Crystal, Symmetry, Case, Functional, Result, experiment
NiNb₃S₆, P6₃22, "double counting: fixed, kelvin: 600", "PBEsol+DMFT at 600 K with a fixed double counting, paramagnetic", DMFT gap in the paramagnetic phase 0.0 eV; DMFT mass renormalization 1.6; DMFT-calculated electronic heat capacity coefficient per f.u. 42.3 mJ/(mol K²); largest screened local moment along one axis from paramagnetic DMFT 0.6 Bohr magnetons; largest equal-time local moment along one axis in DMFT 1.68 Bohr magnetons, "NiNb3S6 (P6322): band gap 0 eV (metallic, no gap)"
Ti₂Fe₅, P6/mmm, "double counting: fixed, kelvin: 600", "PBEsol+DMFT at 600 K with a fixed double counting, paramagnetic", DMFT gap in the paramagnetic phase 0.0 eV; DMFT mass renormalization 2.6; DMFT-calculated electronic heat capacity coefficient per f.u. 107.6 mJ/(mol K²); largest screened local moment along one axis from paramagnetic DMFT 1.3 Bohr magnetons; largest equal-time local moment along one axis in DMFT 2.20 Bohr magnetons, -
LuMnCo₄, Cmmm, "double counting: fixed, kelvin: 1200", "PBEsol+DMFT at 1200 K with a fixed double counting, paramagnetic", DMFT gap in the paramagnetic phase 0.0 eV; largest screened local moment along one axis from paramagnetic DMFT 3.1 Bohr magnetons; largest equal-time local moment along one axis in DMFT 3.33 Bohr magnetons, -
ScNi₄As₂, P4₂/mnm, -, "PBEsol+DMFT at 600 K with a fixed double counting, paramagnetic", DMFT gap in the paramagnetic phase 0.0 eV; DMFT mass renormalization 1.4; DMFT-calculated electronic heat capacity coefficient per f.u. 12.3 mJ/(mol K²); largest equal-time local moment along one axis in DMFT 0.99 Bohr magnetons; largest screened local moment along one axis from paramagnetic DMFT 0.1 Bohr magnetons, -
Mn₂O₃, R3̄, "double counting: following, kelvin: 600", "PBEsol+DMFT at 600 K, paramagnetic", DMFT gap in the paramagnetic phase 2.7 eV; largest screened local moment along one axis from paramagnetic DMFT 4.8 Bohr magnetons; largest equal-time local moment along one axis in DMFT 4.81 Bohr magnetons, "Mn2O3 (ζ, perovskite, P-1): band gap 0.45 eV (direct)"
Co3Ni2Cu, P-3m1, "double counting: fixed, kelvin: 600", "PBEsol+DMFT at 600 K with a fixed double counting, paramagnetic", DMFT gap in the paramagnetic phase 0.0 eV; DMFT mass renormalization 2.0; DMFT-calculated electronic heat capacity coefficient per f.u. 60.7 mJ/(mol K²); largest screened local moment along one axis from paramagnetic DMFT 0.7 Bohr magnetons; largest equal-time local moment along one axis in DMFT 1.61 Bohr magnetons, -
Mn(OH)3, Cc, "double counting: following, kelvin: 600", "PBEsol+DMFT at 600 K, paramagnetic", DMFT gap in the paramagnetic phase 1.6 eV; largest screened local moment along one axis from paramagnetic DMFT 3.9 Bohr magnetons; largest equal-time local moment along one axis in DMFT 4.00 Bohr magnetons, -
Ac₂NiAlO₆, I4/mmm, "u: 12.0, double counting: following, kelvin: 600", "PBEsol+DMFT at 600 K with U = 12 eV, paramagnetic", DMFT gap in the paramagnetic phase 0.0 eV; largest screened local moment along one axis from paramagnetic DMFT 1.0 Bohr magnetons; largest equal-time local moment along one axis in DMFT 1.41 Bohr magnetons, -